Crystal  Space group  Functional  Result
K2GeBr4  C2/m  DFT (PBEsol)  volume of the conventional unit cell (Z = 2) 433.7 Å³; volume per atom 30.98 Å³
CuInSr  No. 11  DFT (r2SCAN)  volume of the conventional unit cell 160.5 Å³; number of atoms in the cell 6
Fe3Mn  No. 123  MEAM (force field)  volume of the conventional unit cell (4 atoms) 47.39 Å³
GaPt8Si2  No. 12  DFT (r2SCAN)  volume of the conventional unit cell 356.2 Å³; number of atoms in the cell 22
AlCo2Ge2  No. 164  DFT (r2SCAN)  volume of the conventional unit cell (Z = 1) 66.16 Å³; volume per atom 13.23 Å³
CuSnSr  No. 129  DFT (PBEsol)  volume of the conventional unit cell (Z = 2) 150.5 Å³; volume per atom 25.08 Å³
MnFeCo3Ni3  P-4m2  DFT (r2SCAN)  volume of the conventional unit cell 89.72 Å³; number of atoms in the cell 8
Nb2NiCo3  R-3m  DFT (PBEsol)  volume of the conventional unit cell (hexagonal axes, 18 atoms) 220.6 Å³